{"compound": "BiCuSe2", "space_group": "Pnma", "method": "r2SCAN with the gap of HSE06, with independent particles", "film extinction coefficient at 365 nm": 2.14, "film n at 365 nm": 3.00}
{"compound": "rhombohedral Nb2TiC2", "space_group": "No. 166", "method": "r2SCAN, with independent particles", "film extinction coefficient at 365 nm": 2.54, "film n at 365 nm": 2.88}
{"compound": "YScO2", "space_group": "R-3m", "method": "r2SCAN, with independent particles", "film extinction coefficient at 365 nm": 0.75, "film n at 365 nm": 1.74}
{"compound": "monoclinic W3Ta2Si10", "space_group": "No. 12", "method": "r2SCAN, with independent particles", "film extinction coefficient at 365 nm": 2.28, "film n at 365 nm": 4.11}
{"compound": "tetragonal Al2MnSi", "space_group": "No. 102", "method": "r2SCAN with the gap of HSE06, with independent particles", "film extinction coefficient at 365 nm": 2.16, "film n at 365 nm": 4.45}
{"compound": "tetragonal PdWTi2", "space_group": "No. 123", "method": "r2SCAN, with independent particles", "film extinction coefficient at 365 nm": 2.73, "film n at 365 nm": 2.97}
{"compound": "Ho4SeS2", "space_group": "R-3m", "method": "r2SCAN, with independent particles", "film extinction coefficient at 365 nm": 1.02, "film n at 365 nm": 1.74}
{"compound": "TbCuAsH", "space_group": "P4/nmm", "method": "r2SCAN, with independent particles", "film extinction coefficient at 365 nm": 2.02, "film n at 365 nm": 2.93}
{"compound": "rhombohedral InCdSbTe", "space_group": "No. 160", "method": "r2SCAN+rVV10 with the gap of HSE06, with independent particles", "film extinction coefficient at 365 nm": 1.46, "film n at 365 nm": 3.27}
{"compound": "LiMg2Ga", "space_group": "Fm-3m", "method": "r2SCAN, with independent particles", "film extinction coefficient at 365 nm": 4.13, "film n at 365 nm": 1.04}
{"compound": "Ta2W3Ge2Si8", "space_group": "C2", "method": "r2SCAN+rVV10, with independent particles", "film extinction coefficient at 365 nm": 2.55, "film n at 365 nm": 3.95}
{"compound": "cubic In2Y6C", "space_group": "No. 225", "method": "r2SCAN, with independent particles", "film extinction coefficient at 365 nm": 2.00, "film n at 365 nm": 2.24}
{"compound": "YNiO3", "space_group": "Pnma", "method": "r2SCAN, with independent particles", "film extinction coefficient at 365 nm": 1.02, "film n at 365 nm": 1.88}
{"compound": "half-Heusler RuZrTe", "method": "r2SCAN with the gap of HSE06, with independent particles", "film extinction coefficient at 365 nm": 2.77, "film n at 365 nm": 4.51}